First-principles data

crystal  space group  functional  remark  result
Sn2Au2CaSr  P-3m1, trigonal  r²SCAN  -  unit-cell volume 153.4 Å³; number of atoms in the cell 6
MnCl3  C2/c, monoclinic  r²SCAN+U  -  conventional cell volume (16 atoms) 356.3 Å³
TaO2(OH)  Ima2  r²SCAN+rVV10  -  unit cell volume (Z = 4) 241.2 Å³
LiRbIBr  Cmcm, orthorhombic  r²SCAN  -  unit cell volume 563.2 Å³; number of formula units Z 4
CuNiAl3  Cmcm  HISS  doubtful: it relaxed to a cell whose proportions differ from the given one's by over 8%  unit-cell volume (Z = 4) 261.2 Å³
Pd2CoAu  P4/mmm  PET-OMat-S (machine-learned potential)  -  cell volume V 59.78 Å³; number of formula units Z 1; volume per atom 14.94 Å³
Nd2NiO4  I4/mmm  CHGNet 0.3.0 (machine-learned potential)  not the ground state  conventional cell volume 184.7 Å³; number of atoms in the cell 14
SbSe  P-3m1, trigonal  r²SCAN+rVV10  -  unit cell volume 336.6 Å³; number of atoms in the cell 12
LaCaNaI6  P312, trigonal  PET-MAD-S 1.6 (machine-learned potential)  -  volume of the unit cell 378.9 Å³; number of formula units Z 1
LaCu3Al2  Cmmm  r²SCAN  -  cell volume (Z = 2) 202.2 Å³; volume per atom 16.85 Å³
In3BiTe6  P2_1/c, monoclinic  r²SCAN+rVV10  -  conventional cell volume 1458 Å³; number of atoms in the cell 40; volume per atom 36.46 Å³
Ni2LaAs2  P-3m1, trigonal  HSE06  -  unit cell volume (5 atoms) 93.72 Å³